Calculated properties

ZrTiCo2 (P4/mmm) | DFT (r2SCAN) | electrons per atom (filled shells, Zr 4d) 3.2 | band centre from the Fermi level (filled shells, Zr 4d) -2.44 eV | electrons per atom (filled shells, Ti 3d) 2.9 | band centre from the Fermi level (filled shells, Ti 3d) -2.21 eV | electrons per atom (filled shells, Co 3d) 7.8 | band centre from the Fermi level (filled shells, Co 3d) -2.50 eV
SrSc4O6 (Cmcm) | DFT (r2SCAN) | electrons per atom (filled shells, Sc 3d) 1.5 | band centre from the Fermi level (filled shells, Sc 3d) -5.04 eV | electrons per atom (filled shells, O 2p) 5.0 | band centre from the Fermi level (filled shells, O 2p) -6.34 eV
Hf2TiNi4Sb4 (I-42m) | DFT (r2SCAN) | electrons per atom (filled shells, Sb 5s) 1.5 | band centre from the valence band top (filled shells, Sb 5s) -9.93 eV | electrons per atom (filled shells, Sb 5p) 3.7 | band centre from the valence band top (filled shells, Sb 5p) -3.31 eV
Ta8Nb3W2 (P-1) | DFT (r2SCAN) | electrons per atom (filled shells, Ta 5d) 4.0 | band centre from the Fermi level (filled shells, Ta 5d) -1.87 eV | electrons per atom (filled shells, Nb 4d) 4.4 | band centre from the Fermi level (filled shells, Nb 4d) -1.65 eV | electrons per atom (filled shells, W 5d) 5.0 | band centre from the Fermi level (filled shells, W 5d) -2.09 eV
Ba6Au5Sb (Immm) | DFT (r2SCAN) | electrons per atom (filled shells, Sb 5p) 4.8 | band centre from the Fermi level (filled shells, Sb 5p) -1.80 eV
KGaSiO4 (P31c) | DFT (r2SCAN) | electrons per atom (filled shells, K 3p) 6.0 | band centre from the valence band top (filled shells, K 3p) -11.17 eV | electrons per atom (filled shells, Ga 4s) 0.5 | band centre from the valence band top (filled shells, Ga 4s) -6.37 eV | electrons per atom (filled shells, Ga 4p) 0.8 | band centre from the valence band top (filled shells, Ga 4p) -3.67 eV
Cs3BaGe2Cl9 (P-3m1) | r2SCAN+rVV10 | electrons per atom (filled shells, Cs 5p) 6.0 | band centre from the valence band top (filled shells, Cs 5p) -8.17 eV | electrons per atom (filled shells, Ba 5p) 6.0 | band centre from the valence band top (filled shells, Ba 5p) -12.40 eV | electrons per atom (filled shells, Ge 4s) 1.9 | band centre from the valence band top (filled shells, Ge 4s) -6.24 eV
HfRh6Ge4 (P-6m2) | DFT (r2SCAN) | electrons per atom (filled shells, Ge 4p) 2.7 | band centre from the Fermi level (filled shells, Ge 4p) -4.35 eV